Calculations on the (10-2) surface of ordered Ga1.5Al1.5O4 (space group P-1) with r²SCAN yield a surface energy of 1.07 J/m². With r²SCAN, we obtain for the (11-21) surface of YRh5 (space group P6/mmm) a surface energy of 1.92 J/m². Calculations on the (20-21) surface of YMgIn (space group P-62m) with r²SCAN yield a surface energy of 1.14 J/m². Calculations on the (101) surface of Tl24MgHg7Br40 (space group I-4m2) with r²SCAN (remark: perhaps lowered by a distortion) yield a surface energy of 0.17 J/m². With r²SCAN, we obtain for the (001) surface of HfMn2B4 (space group Immm) a surface energy of 1.99 J/m². With r²SCAN, we obtain for the (116) surface of Ca2Pt7AlP3 (space group I-4m2) (ending in PtP over 2 Pt) a surface energy of 1.09 J/m². Calculations on the (01-12) surface of barium zinc oxide (space group P3121) with r2SCAN+rVV10 yield a surface energy of 1.00 J/m². Calculations on the (211) surface of MgZr3O4N2 (space group P1) with r²SCAN yield a surface energy of 1.48 J/m². Calculations on the (230) surface of Ag2CdGeS4 (space group Pmn21) with r²SCAN (remark: perhaps lowered by a distortion) yield a surface energy of 0.30 J/m². Calculations on the (010) surface of Hf3GaC (space group Cmcm) with r²SCAN yield a surface energy of 2.16 J/m². With r²SCAN, we obtain for the (110) surface of La3Si2 (space group P4/mbm) (ending in half a plane of La over La) a surface energy of 0.95 J/m². With r²SCAN, we obtain for the (20-1) surface of Rb2VSe3 (space group C2/m) a surface energy of 0.19 J/m². Calculations on the (100) surface of LaFe4Sb12 (space group Im-3) with r²SCAN yield a surface energy of 0.73 J/m². Calculations on the (10-13) surface of molybdenum dinitride (space group P-6m2) with r²SCAN (remark: may be polar) yield a surface energy of 2.40 J/m². With r²SCAN, we obtain for the (010) surface of TiGeSi (space group C2/c) (outermost layer Ge, subsurface Ti) a surface energy of 1.43 J/m². With r2SCAN+rVV10, we obtain for the (010) surface of VNiGe (space group P21/m) (12.1 Å film) a surface energy of 2.41 J/m². With r2SCAN+U, we obtain for the (-111) surface of Ba2Sr2BiNi8V7O32 (space group P1) a surface energy of 0.84 J/m². Calculations on the (001) surface of CsNi2CoO6 (space group Cmcm) (no spin) with r2SCAN+U (remark: may be polar) yield a surface energy of 1.01 J/m². With r²SCAN, we obtain for the (131) surface of LaAu4Ge2 (space group Cmmm) a surface energy of 0.78 J/m². Calculations on the (001) surface of Ni3ZnB2 (space group C2/m) (outermost layer Zn, subsurface Ni) with r²SCAN yield a surface energy of 1.89 J/m². Calculations on the (310) surface of Cs4O (space group I41/amd) with r2SCAN+rVV10 (remark: perhaps lowered by a distortion) yield a surface energy of 0.07 J/m². Calculations on the (010) surface of V2Fe3RuBeSi (space group Pmm2) (no spin) with r²SCAN yield a surface energy of 3.17 J/m². With r²SCAN, we obtain for the (110) surface of Sb3O7F (space group Cmmm) a surface energy of 0.67 J/m². Calculations on the (010) surface of AgGaSeS (space group Cc) with r2SCAN+rVV10 yield a surface energy of 0.52 J/m².